First-principles data

formula  space group  case  method  result
Hg$_{0.5}$Mg$_{0.5}$S/GaP$_{0.625}$Sb$_{0.375}$ interface (substrate: GaAs(110))  -  -  HSE06 + SOC  valence band lineup (first layer measured from the second layer) -1.581 eV; theoretical E$_{g}$(first layer) 2.008 eV
rhombohedral ordered MgBr$_{0.5}$Cl$_{1.5}$  R-3m, rhombohedral  -  r2SCAN+rVV10  Cl quadrupolar coupling magnitude 5.17 MHz; highest pure quadrupole resonance frequency of chlorine 2.64 MHz
rhombohedral CoPdNi$_{2}$  R3m, rhombohedral  -  EAM (force field)  incompressibility 151 GPa
orthorhombic Cs$_{2}$Ag$_{2}$ZrTe$_{4}$  C222, orthorhombic  -  r2SCAN+rVV10  modulus of rigidity 13 GPa; Young's modulus (Y) 32 GPa
monoclinic Na$_{2}$CaMgF$_{6}$  P2$_{1}$/c, monoclinic  -  r2SCAN  energy above the convex hull 41 meV per atom; cohesive energy 4.70 eV/atom; mass density 2.96 g/cm³
t-aluminum fluoride  -  F self-interstitial ($\mathrm{F_{i}}$)  r2SCAN with HSE06 band edges  number of unpaired electrons (q = 0) 1; number of unpaired electrons (q = -1) 0.00
orthorhombic Sc$_{6}$Co$_{5}$Pt  Cmmm, orthorhombic  -  r2SCAN  elastic stiffness constant C$_{44}$ 64.0 GPa; elastic stiffness constant C$_{55}$ 64.1 GPa; elastic stiffness constant C$_{66}$ 68.4 GPa
trigonal ordered In$_{0.25}$Ga$_{0.75}$Te$_{0.75}$S$_{0.25}$  P3m1, trigonal  -  SOGGA11-X  theoretical largest gap near E$_{F}$ 2.707 eV; theoretical E$_{gap}$ (HOMO-LUMO) 2.707 eV
HgSbO2F  P21/m  -  r2SCAN+rVV10  lowest q = 0 optical phonon frequency ν$_{opt}$ (minus sign if imaginary) 35.22 cm-1
MgCdZn8Te10  P1  neutral Te vacancy (site 9 of 10), 40-atom cell, from the pure elements  r2SCAN+D3(BJ)-ATM  ΔE$_{f}$ 3.40 eV
orthorhombic Y$_{5}$As$_{4}$Te  Immm, orthorhombic  -  r2SCAN+rVV10  incompressibility 81 GPa
monoclinic SrBi$_{2}$O$_{4}$  C2/m, monoclinic  -  r2SCAN+rVV10  Bader partial charge averaged over Sr sites 1.64 e; Bader partial charge averaged over Bi sites 1.75 e; Bader partial charge averaged over O sites -1.28 e